Calculated properties

Calculations on CuIr2Sc3 (P4/mmm, tetragonal) with r2SCAN yield a Fermi-level DOS including spin-orbit effects of 0.40 per eV per atom and an E_coh (SOC) of 5.62 eV per atom.
With r2SCAN, we obtain for BiInAg4 (F-43m, cubic) a Fermi-level DOS including spin-orbit effects of 0.24 per eV per atom.
Calculations on Pt6RhMn (P4/mmm, tetragonal) with r2SCAN yield a Fermi-level DOS including spin-orbit effects of 1.19 per eV per atom and an E_coh (SOC) of 5.16 eV per atom.
Calculations on Pt3Pd12Cr (P4/mmm, tetragonal) with r2SCAN yield a Fermi-level DOS including spin-orbit effects of 1.36 per eV per atom.
Calculations on AuPdTi4 (P4/mmm, tetragonal) with r2SCAN yield a Fermi-level DOS including spin-orbit effects of 0.60 per eV per atom.
Calculations on PuRhAsH (P4/nmm) with r2SCAN yield a Fermi-level DOS including spin-orbit effects of 0.63 per eV per atom.
With r²SCAN+rVV10, we obtain for La8PTe4S3 (R-3m, rhombohedral) a Fermi-level DOS including spin-orbit effects of 0.35 per eV per atom.
With r2SCAN, we obtain for BaIrGe (P213) a Fermi-level DOS including spin-orbit effects of 0.67 per eV per atom.